Crystal & Space group & System & Theory & Remark & Result \\
\hline
Sc₃ZrN₄ & Pm-3m & - & DFT (r2SCAN) & - & volume 11.6 Å³ per atom \\
kappa-Al₂O₃ & - & S_O, position 4a, x/a = 0.02, y/b = 0.82, z/c = 0.13 & hybrid DFT (HSE06) & further charges may be stable & transition level above valence band (+4/+2) 1.02 eV; transition level below conduction band (+4/+2) 5.98 eV; transition level above valence band (+2/0) 1.61 eV; transition level below conduction band (+2/0) 5.39 eV \\
BaNpTiO₆ & P-31c & - & DFT (r2SCAN) & - & magnetisation 0.080 T \\
Cs₃LuH₆ & P2₁/c & - & hybrid DFT (HSE06) & - & net moment 0.00 μB per atom \\